| formula | symmetry | system | theory | result |
|---|---|---|---|---|
| C (110) [Fd3̄m] on top of LaYO₃ (001) [Pnma] | - | - | r2SCAN+rVV10 with HSE06 band edges | valence band lineup (C measured from LaYO₃) 1.71 eV; conduction band lineup (C measured from LaYO₃) 0.66 eV |
| Mg₅Ag₆Al intermetallic | C2/m | - | DFT-LDA | near-Fermi-level density of states (DOS, window half-width ≈ 0.4 eV) 0.260 states/eV per atom |
| Ta₆PtGa intermetallic | Pm3̄ | - | r²SCAN | C11 404 GPa; C12 125 GPa; C44 80.0 GPa |
| strontium palladium indium silicide (SrPd₂InSi) | P4/nmm | - | r²SCAN | electronic density of states at the Fermi level N(E_F) 0.55 per eV per atom |
| La3BiO4Se3 | Amm2 | electrons | r2SCAN + spin-orbit coupling | thermoelectric power (TEP) at 300 K with doping of 1e+18 per cubic centimetre -603 μV K⁻¹; thermoelectric power (TEP) at 300 K with doping of 1e+19 per cubic centimetre -407 μV K⁻¹; thermoelectric power (TEP) at 300 K with doping of 1e+20 per cubic centimetre -228 μV K⁻¹; thermoelectric power (TEP) at 300 K with doping of 1e+21 per cubic centimetre -91 μV K⁻¹ |
| magnesium gallium aluminum oxide (MgGaAlO₄) | P4₁22 | - | r²SCAN | rms vibrational amplitude of magnesium along a single axis at T = 0 K 0.046 Å; rms vibrational amplitude of gallium along a single axis at T = 0 K 0.034 Å; rms vibrational amplitude of aluminum along a single axis at T = 0 K 0.042 Å; rms vibrational amplitude of oxygen along a single axis at T = 0 K 0.049 Å |
| BaO3 | Aea2 | at 2.5 GPa | r²SCAN | min. optical phonon freq. at Γ (imag. as negative) 14.74 cm-1; mean clamped-ion dielectric constant 3.053; isotropically averaged refractive index n(λ → ∞) 1.747 |
| cobalt platinum silicide (Co₂PtSi₄) | R3̄m | - | r²SCAN | Co 3d PDOS per atom integrated over occupied states 8.1; DOS-weighted average of E − E_F over occupied Co 3d states -2.17 eV; Pt 5d PDOS per atom integrated over occupied states 8.9; DOS-weighted average of E − E_F over occupied Pt 5d states -4.18 eV; Si 3p PDOS per atom integrated over occupied states 2.7; DOS-weighted average of E − E_F over occupied Si 3p states -4.47 eV |
| CuAg intermetallic | I4₁/amd | - | MACE-MPA-0 (machine-learned potential) | min. optical phonon freq. at Γ (imag. as negative) 104.9 cm-1 |
| In4As3Sb | R3m | -1.5% biaxial strain in the (0001) plane, other dimensions held | N12 | strain energy per atom 5.389 meV atom⁻¹; mean in-plane stress (negative in compression) -1.943 GPa |
| Pb2B2O5 | P1 | Eu on Pb's site, site 1a at 0.66 0.47 0.66 | r2SCAN with HSE06 band edges | E(0/+1) - E_VBM 1.77 eV; E_CBM - E(0/+1) 1.99 eV; E(-1/0) - E_VBM 3.62 eV; E_CBM - E(-1/0) 0.14 eV |
| barium zinc silicide (Ba₂ZnSi₂) | C2/m | - | r²SCAN | worst-axis ρ_0λ 81.4 ×10⁻¹⁶ Ω m²; spin polarization of the current 5 % |
| RuPdZnSn intermetallic | Pmmm | - | r²SCAN | shortest Pd–Zn distance 2.69 Å; shortest Ru–Sn distance 2.69 Å |
| ErNiIr intermetallic | Imma | (011) surface plane, spin polarization neglected | r²SCAN | surface energy σ 2.0 J m⁻² |
| scandium zirconium antimonide (Sc₃ZrSb₄) | Cmmm | - | r2SCAN+rVV10 | interband part of Im ε(ω) at a photon energy of 0.5 eV 10; interband part of Im ε(ω) at a photon energy of 0.75 eV 12; interband part of Im ε(ω) at a photon energy of 1 eV 10; interband part of Im ε(ω) at a photon energy of 1.25 eV 12; interband part of Im ε(ω) at a photon energy of 1.5 eV 12; interband part of Im ε(ω) at a photon energy of 2 eV 16 |
| strontium calcium palladium oxide (Sr₇CaPd₂O₁₂) | R32 | - | r²SCAN | high-frequency dielectric constant 4.52; lattice contribution to the static dielectric constant 9.32; refraction index 2.13; birefringence Δn 0.062; reflectance R (hν < E_g) 0.130; electronic polarizability volume 41.1 Å³ per formula unit |
| sodium iron palladium oxide (Na₃Fe₂PdO₆) | C2/m | - | r2SCAN+U | E_f -1.6 eV per atom |
| Ge1 N4 Si1 Zn2 | P2₁ | Sb atom occupying a Ge lattice site (Sb_Ge), equilibrated with the crystal's decomposition phases | r2SCAN with HSE06 band edges | formation energy E_f of the defect with charge +1 for a Fermi level at the top of the valence band 0.30 eV |
| Ca2PdF6 | P42/mnm | - | r²SCAN | maximum local spin magnetic moment μ_spin within a sphere 1.45 Bohr magnetons; ΔE (lowest non-altermagnetic order minus lowest altermagnetic order) -1.3 meV per magnetic atom |
| rubidium sodium silver selenide (Rb₂NaAgSe₂) | Ibam | - | r2SCAN+rVV10 | hole effective mass along the c axis 0.88 m_0; hole effective mass along the a axis 1.2 m_0; m_h* (∥ b) 17 m_0 |
| magnesium beryllium tin arsenide (MgBeSn₂As₄) | I4̄ | O atom occupying an As lattice site (O_As) | r2SCAN+rVV10 with HSE06 band edges | number of singly occupied orbitals in the +1 charge state 0.00; number of singly occupied orbitals in the 0 charge state 1; number of singly occupied orbitals in the -1 charge state 0.00 |
| Co1 O6 Sb1 Ti1(100) | Cmm2 | on: cation, u: Co 1 | r2SCAN+U with 1 eV on Co | E_ads (H₂O, metal/metalloid ion site) -1.06 eV; E_ads (NH₃, metal/metalloid ion site) -1.77 eV; adsorption energy difference (H₂O minus NH₃) at a metal or metalloid cation site 0.71 eV |
| lithium strontium hafnium chloride (Li₂SrHfCl₈) | P1̄ | - | r2SCAN+rVV10 | theoretical electronic band gap 4.0 eV |
| Ti3BO | Cmcm | - | r²SCAN | absorption cross section per particle volume (C_abs/V) for a small sphere immersed in water, 400 to 700 nm 14 μm²/μm³; absorption cross section per particle volume (C_abs/V) for a small sphere immersed in water, 700 to 1350 nm 5.8 μm²/μm³ |
| Li2(BF4)F | I41/amd | - | r²SCAN | gravimetric heat capacity at constant volume (298 K) 1.20 kJ/(kg K) |
| Sc2Mg2Pd | I4/mmm | - | r²SCAN | magnitude of C_Q(Mg) 0.273 MHz; highest Mg NQR frequency 0.082 MHz; EFG tensor eigenvalue V_zz for Pd 0.01 ×10²¹ V/m² |
| ScAgLiAl intermetallic | F4̄3m | - | GGA-PBEsol | E_f -0.4 eV per atom |
| barium cobalt ruthenium oxide (BaCoRuO₆) | P312 | - | r2SCAN+U | Ba phonon band center 87 cm-1; Co phonon band center 333 cm-1; Ru phonon band center 271 cm-1; O phonon band center 445 cm-1 |
| LiH₄IO₆·H₂O | P1̄ | - | r2SCAN+rVV10 | C11 53.6 GPa; C12 24.2 GPa; C13 25.0 GPa; C22 58.2 GPa; C23 33.8 GPa; C33 77.2 GPa |
| O2 S3 Sb2 Sr2 | C2/m | - | r2SCAN + spin-orbit coupling | intrinsic carrier concentration at 600 K 2.4e+14 per cm³; intrinsic carrier concentration at 900 K 3.3e+16 per cm³ |
| calcium gallium aluminum silicide (Ca₅GaAl₄Si₅) | P6̄m2 | - | r²SCAN | EFG tensor eigenvalue V_zz for Ga 2.71 ×10²¹ V/m²; asymmetry parameter η of the Ga EFG tensor 0.00; magnitude of C_Q(Ga) 11.2 MHz; highest Ga NQR frequency 5.61 MHz |
| C-type Sc₂O₃ | - | interstitial Ta (Taᵢ) | HSE | E(+4/+5) - E_VBM 2.65 eV; E_CBM - E(+4/+5) 3.07 eV; E(+3/+4) - E_VBM 3.26 eV; E_CBM - E(+3/+4) 2.45 eV; E(+2/+3) - E_VBM 3.48 eV; E_CBM - E(+2/+3) 2.24 eV |